{"formula": "beta-stannous sulfide(010) slab", "xc": "r²SCAN+rVV10", "remark": "the crystal distorts in a learned potential", "surface electron affinity Eea calculated with a semilocal XC functional [eV]": 3.87, "surface semilocal IP [eV]": 3.95, "measured": "SnS (Pnma): surface electron affinity 3.65 eV (single crystal, 300 K, XPS and IPES), surface ionisation energy 4.71 eV (single crystal, 300 K, XPS)"}
{"formula": "tetragonal strontium hexafluoroarsenate(001) slab", "sg": "P4̄m2", "xc": "r²SCAN+rVV10", "surface electron affinity Eea calculated with a semilocal XC functional [eV]": 4.40, "surface semilocal IP [eV]": 11.02}
{"formula": "orthorhombic Ga₇P₇H₃Cl₃(010) slab", "sg": "Pmn2₁", "xc": "r²SCAN+rVV10", "surface electron affinity Eea calculated with a semilocal XC functional [eV]": 4.44, "surface semilocal IP [eV]": 6.58}